Sn2Ni4Sm (space group I4/mcm) was studied in r2SCAN, where its bulk elastic modulus equals 136 GPa. a-Si0.73La0.27O1.87 was studied in r²SCAN+rVV10 (remark: a learned potential made the glass), where its specific mass equals 3.57 g cm⁻³. Within r²SCAN + spin-orbit coupling, holes in the valence band of Pb4SeBr6 (space group Imm2) is found to have a Seebeck coefficient (1e+18 cm⁻³ doping, 600 K) of 781 μV K⁻¹, a Seebeck coefficient (1e+19 cm⁻³ doping, 600 K) of 582 μV K⁻¹ and a Seebeck coefficient (1e+20 cm⁻³ doping, 600 K) of 384 μV K⁻¹. NiCs3F7 (space group P4/mbm) was studied in r²SCAN+U, where its slope of Eg versus pressure equals -35.2 meV/GPa, its computed change in band gap per unit volumetric strain equals 0.94 eV, its computed derivative of the smallest direct gap with respect to ln V equals 0.95 eV and its bulk modulus under hydrostatic loading equals 26.6 GPa.